DFT results

## RhCoMg<sub>4</sub>La<sub>2</sub> [Amm2, #38]
r2SCAN results
μ_0M_s: 0.090 T
degree of spin polarisation at the Fermi energy: -15 %

## Pu<sub>2</sub>MnKSe<sub>4</sub> [Cmcm, #63]
r2SCAN+rVV10 results
μ_0M_s: 0.32 T
degree of spin polarisation at the Fermi energy: 100 %